Simulation summary

## Sr2Hf3S8 (C2/m, no. 12), point defect Br(S) (site 1 of 3), 1 out of 16
DFT (PBEsol) results
substitution energy: 0.66 eV

## Hf2Pt2Se3Te5 (P1), Fe substituting for Pt (site 2 of 2), 1 in 4
vdW-DF2 results
remark: doubtful: it includes the strain energy of another functional's geometry
substitution energy: 0.71 eV

## Ta3Si5C8 (Pm, no. 6), point defect Sb(Si) (site 4 of 5), 1 out of 10
optB88-vdW results
remark: doubtful: it includes the strain energy of another functional's geometry
substitution energy: 2.42 eV

## ScAsTe (P4/nmm, no. 129), point defect Ge(As), 1 out of 8
hybrid DFT (HSE06) results
remark: doubtful
substitution energy: 0.53 eV

## CdHg4Se3Te2 (C2, no. 5), point defect Cl(Se) (site 1 of 3), 1 out of 9
DFT (PBEsol) results
substitution energy: -0.05 eV

## Co7Al12 (P-1), Zn substituting for Al (site 4 of 6), 1 in 24
DFT (r2SCAN) results
substitution energy: 0.40 eV

## Ti3Cr3CN5 (P3m1), P substituting for N (site 1 of 5), 1 in 20
r2SCAN+rVV10 results
remark: not the ground state
substitution energy: 4.64 eV

## B1 scandium monoselenide, point defect Ti(Sc), 1 out of 16
DFT (PBEsol) results
substitution energy: 1.53 eV

## SnTe3 (P4/mmm, no. 123), point defect As(Sn), 1 out of 8
PET-OMat-S (machine-learned potential) results
substitution energy: 1.11 eV

## Ti2Co3Si (P63/mmc, no. 194), point defect Zr(Ti), 1 out of 12
DFT (r2SCAN) results
substitution energy: 0.13 eV

## α-As2Te3 (C2/m), Y substituting for Te (site 3 of 3), 1 in 18
HSE06+D3(BJ) results
remark: doubtful: it includes the strain energy of another functional's geometry
substitution energy: -2.12 eV

## HfTaSSe3 (P3m1, no. 156), point defect Br(S), 1 out of 4
r2SCAN+D3(BJ) results
substitution energy: -0.36 eV